Calculated properties

Mo$_3$BaN$_6$ [No. 182] by r²SCAN, for the best-conducting or the mean polarisation → energy of the lowest plasmon for the best-conducting or the mean polarisation 1.28 eV
Nb$_2$CSn MAX phase by DFT (PBE) → density of states within about 0.2 eV of the Fermi level 0.440 states/eV per atom